Computed values

Within HSE, wurtsalt ZnZrN₂ is found to have a computed smallest direct gap of 3.94 eV.